[r²SCAN+U] titanium difluoride (TiF2) (space group No. 162): heat of formation = -3.25 eV/atom
[r²SCAN+rVV10 shifted to the HSE06 gap] PbRb2S4Zn2 (space group No. 12): calculated absorption onset energy minus bandgap = 0.81 eV, optical absorption edge at 10 μm⁻¹ (direct transitions only) = 3.86 eV, direct optical absorption coefficient α at λ = 589 nm = 0.00 per μm, photovoltaic efficiency limit of a 0.5 μm film from direct optical transitions = 3.5 %